DFT results

Task: estimate the RPA+ on r2SCAN's orbitals result for Mn hopping between interstitial positions in corundum Al$_2$O$_3$ (q=+1) (remark: At the highest saddle the closed shell isn't the lowest electronic state; If the spin changes on the way, to 4 unpaired electrons, the barrier in r2SCAN could be as low as 2.69 eV; If the spin changes on the way, to 4 unpaired electrons, the barrier in HSE06 could be as low as 2.47 eV; If the spin changes on the way, to 2 unpaired electrons, the barrier in r2SCAN in the smaller cell could be as low as 3.43 eV; this method missed its lab check).
Answer: diffusion barrier in the (0 0 1) plane 4.35 eV

Task: estimate the HSE result for Sb hopping between interstitial positions in zincblende ZnS (q=+1).
Answer: migration barrier in all three dimensions 0.84 eV

Q: What does RPA+ on HSE06's orbitals give for H hopping between interstitial positions in tetragonal SnO (q=+1) (remark: this method missed its lab check)?
A: The diffusion barrier in the (0 0 1) plane is 0.50 eV.

Task: estimate the HSE result for As hopping between interstitial positions in zincblende ZnTe (q=+1).
Answer: migration barrier in all three dimensions 0.77 eV

Q: What does RPA+ on HSE06's orbitals give for Cu hopping between interstitial positions in zircon-type HfSiO$_4$ (q=+2, unpaired electrons: 1) (remark: this method missed its lab check)?
A: The energy barrier to migration along [0 0 1] is 0.32 eV.

Task: estimate the r²SCAN result for Sb migration by the interstitial mechanism in Y2O3 (Ia-3) (bixbyite, charge +5) (remark: r2SCAN's barrier changed by -0.42 eV from the smaller supercell to the larger, so it may not be converged in the cell's size; In r2SCAN a form with the displaced host atom further from the guest, or the host further rearranged, lies up to 0.3 eV below the lowest compact form).
Answer: migration barrier in all three dimensions 1.95 eV

Q: What does HSE give for Ga hopping between interstitial positions in bixbyite In$_2$O$_3$ (q=+3) (remark: this method missed its lab check)?
A: The migration energy for three-dimensional diffusion is 1.15 eV.

Q: What does r²SCAN give for Co hopping between interstitial positions in wurtzite GaN (q=+1, unpaired electrons: 2)?
A: The migration energy in the (0 0 1) plane is 1.07 eV and the upper-bound migration barrier for 3D percolation is 1.56 eV.

Q: What does HSE give for Sb hopping between interstitial positions in zincblende CdTe (q=+3)?
A: The migration barrier in all three dimensions is 0.57 eV.

Q: What does RPA+ on r2SCAN's orbitals give for F migration by the interstitial mechanism in Si2N2O (orthorhombic, charge -1) (remark: this method missed its lab check)?
A: The energy barrier to migration along [0 0 1] is 1.00 eV.

Q: What does r²SCAN give for Sn hopping between interstitial positions in 3C-SiC (q=+2) (remark: The final single points moved r2SCAN's barrier by +0.29 eV, so it depends on the k-points, or on which electronic state a run finds; In r2SCAN another form that isn't compact lies up to 0.3 eV below the one that the barrier counts from; At the lowest form or the saddle a carrier is only weakly bound, and spreads over much of the supercell; At the highest saddle the closed shell isn't the lowest electronic state)?
A: The migration barrier in all three dimensions is 3.94 eV.

Q: What does r2SCAN on a learned potential's paths give for O migration by the interstitial mechanism in Zr6C3O2 (C2/m) (path: the easiest)?
A: The activation barrier for hopping is 3.10 eV.

Q: What does r2SCAN on a learned potential's paths give for Va$_{\mathrm{Zr}}$ migration in Zr$_5$GaSn$_3$ (P6$_3$/mcm) (path: the easiest)?
A: The activation barrier for hopping is 1.78 eV.

Q: What does r²SCAN give for Si hopping between interstitial positions in ordered ferroelectric HfZrO$_4$ (q=+4)?
A: The migration energy (E$_m$) parallel to [1 0 0] is 1.88 eV, the diffusion barrier in the (0 1 0) plane (upper limit) is 2.44 eV and the upper-bound migration barrier for 3D percolation is 3.59 eV.

Task: estimate the HSE result for Hf migration by the interstitial mechanism in C (Fd-3m) (diamond-cubic, charge 0).
Answer: migration barrier in all three dimensions 3.25 eV

Q: What does r2SCAN on a learned potential's paths give for Va$_{\mathrm{Mn}}$ migration in CuAu-I-type MnPt (path: the easiest)?
A: The activation barrier for hopping is 1.31 eV.

Task: estimate the r²SCAN result for Si migration by the vacancy mechanism in InP (zinc-blende, on In's site, paired with a vacancy of In, charge -2) (remark: this method missed its lab check).
Answer: migration energy for three-dimensional diffusion 2.96 eV

Task: estimate the r²SCAN result for the W–vacancy pair moving on the Ni sublattice in orthorhombic NiSi.
Answer: migration energy (E$_m$) parallel to [0 1 0] 2.19 eV, maximum E$_{saddle}$ among steps that move the dopant 2.19 eV and upper-bound migration barrier for 3D percolation 2.60 eV

Task: estimate the HSE result for In hopping between interstitial positions in rhombohedral YOF (q=+3) (remark: r2SCAN's barrier changed by +0.36 eV from the smaller supercell to the larger, so it may not be converged in the cell's size; In r2SCAN the search met a form with two or more host atoms on other elements' sites, 3.2 eV under the path's top; The lowest form's or the saddle's largest moves, in the smaller cell and then in HSE06, add up to over 0.8 Å, so HSE06's value is less sure).
Answer: migration energy in the (0 0 1) plane 3.38 eV

Task: estimate the r²SCAN result for the Cl–vacancy pair moving on the O sublattice in rhombohedral LaAlO$_3$ (q=+3) (remark: The guest and the vacancy have formal charges of one sign, so they may repel, and be kept together only by the definition).
Answer: migration barrier in all three dimensions 0.95 eV and maximum E$_{saddle}$ among steps that move the dopant 0.95 eV

Q: What does RPA+ on HSE06's orbitals give for Cu migration by the interstitial mechanism in SiO2 (α-quartz, charge +1) (remark: this method missed its lab check)?
A: The energy barrier to migration along [0 0 1] is 0.04 eV.

Task: estimate the r²SCAN result for Ni hopping between interstitial positions in diamond-cubic Si (q=0).
Answer: migration energy for three-dimensional diffusion 0.12 eV

Task: estimate the CCSD(T) embedded in RPA+ result for Br hopping between interstitial positions in ordered zincblende InGaAs$_2$ (q=-1) (remark: The program warned of gap_may_close; not checked against measurements).
Answer: diffusion barrier in the (0 0 1) plane 1.01 eV